DFT results

| crystal | space group | theory | result |
|---|---|---|---|
| Sr2La2CoFeO8 | Pm | r²SCAN+U | μ_0M 0.00 T; energy of the lowest non-ferromagnetic order relative to the ferromagnetic state -2 meV per magnetic atom |
| Pt2MnGe | Cmcm | r2SCAN meta-GGA | μ_0M 0.80 T; spin polarization at E_F 25 % |
| Mg5NiPd4 | P4/mmm | r2SCAN meta-GGA | μ_0M 0.013 T; spin polarization at E_F 8 % |
| CrNiPd4 | C2/m | r2SCAN meta-GGA | μ_0M 0.19 T; spin polarization at E_F -24 % |
| MgRu2Sn | P4/mmm | r2SCAN meta-GGA | μ_0M 0.074 T; spin polarization at E_F -17 % |
| Ni2CrTi3(PO4)6 | R3 | r²SCAN+U | μ_0M 0.054 T |
| Gd3NbO7 | Cmcm | r2SCAN meta-GGA | μ_0M 0.55 T |
| Np2O5 (neptunium(V) oxide) | P2/c | r²SCAN+U | μ_0M 0.41 T |
| K2PaBr2Cl4 | I4/mmm | r²SCAN+rVV10 | μ_0M 0.041 T |
| Ni2Rh2Zn | C2/m | r2SCAN meta-GGA | μ_0M 0.46 T; spin polarization at E_F -33 % |
| Co2PaUO8 | I-4m2 | r²SCAN+U | μ_0M 0.074 T |
| (NH4)2Co(SO4)2·6H2O Tutton salt | - | r²SCAN+U+rVV10 | μ_0M 0.11 T |
| ScMg | Pmmn | r2SCAN meta-GGA | μ_0M 0.063 T; spin polarization at E_F -8 % |
| Tl3Cr2PuSe6 | C2/m | r²SCAN+rVV10 | μ_0M 0.43 T; spin polarization at E_F 100 % |
| Ba2EuIrO6 | C2/m | r2SCAN meta-GGA | μ_0M 0.31 T; spin polarization at E_F 100 % |
| Ba8InSn2 | Immm | r2SCAN meta-GGA | μ_0M 0.060 T; spin polarization at E_F 28 % |
| Tl2MnBr5 | P4/mmm | r²SCAN+U+rVV10 | μ_0M 0.18 T; spin polarization at E_F 100 % |
| Ti4Ni2O | Fd-3m | r2SCAN meta-GGA | μ_0M 0.40 T; spin polarization at E_F 42 % |
| Nb2Mn21B6 | Fm-3m | r2SCAN meta-GGA | μ_0M 0.42 T; spin polarization at E_F 13 % |
| TlPaVO5 | C2/c | r2SCAN meta-GGA | μ_0M 0.085 T |
| SrAg4Br8 | R-3m | r²SCAN+rVV10 | μ_0M 0.059 T; spin polarization at E_F -82 % |
| Eu6SeO12 | R-3 | r2SCAN meta-GGA | μ_0M 1.58 T |
| Bi2PuO4Te | P4/mmm | r2SCAN meta-GGA | μ_0M 0.34 T; spin polarization at E_F 75 % |
| MgCo5Zn7 | Imm2 | r2SCAN meta-GGA | μ_0M 0.48 T; spin polarization at E_F 26 % |
| Ba8Au2O | C2/m | r²SCAN+rVV10 | μ_0M 0.043 T; spin polarization at E_F -13 % |
| Y6RhAs2 | P-62m | r²SCAN+rVV10 | μ_0M 0.19 T; spin polarization at E_F 35 % |
| K3NpTi2Se6 | C2/m | r²SCAN+rVV10 | μ_0M 0.22 T |
| Ag2NiGaF8 | P2/m | r²SCAN+U | μ_0M 0.22 T |
| Na3UCl7 | P1 | r²SCAN+U | μ_0M 0.079 T |
| Pd5Pt7 | C2/m | r2SCAN meta-GGA | μ_0M 0.31 T; spin polarization at E_F -27 % |
| Ti11Co4Ga9 | Cmmm | r2SCAN meta-GGA | μ_0M 0.048 T; spin polarization at E_F 20 % |
| CrMnRhGa | F-43m | r2SCAN meta-GGA | μ_0M 0.22 T; spin polarization at E_F 81 % |